DFT results

At the r2SCAN meta-GGA level, Al3MnY2 (R-3m) shows a bulk modulus of 79 GPa. At the HSE06 hybrid DFT level, KRbAuBr3Cl (Pm) shows a bulk modulus of 11 GPa. According to DFT (PBEsol), Ba3Hg2Cd2As4 (P-3m1) has a bulk modulus of 46 GPa. At the DFT (PBEsol) level, Co5Ni (P2/m) shows a bulk modulus of 242 GPa. At the r2SCAN meta-GGA level, Al3NiSc2 (P63/mmc) shows a bulk modulus of 108 GPa. According to r2SCAN meta-GGA, CuInP2Sr (C2/m) has a bulk modulus of 45 GPa. According to Stillinger-Weber (force field), Cd3S2SeTe3Zn3 (Pm) has a bulk modulus of 62 GPa. According to r2SCAN meta-GGA, CuInTiZn (Pmmm) has a bulk modulus of 109 GPa.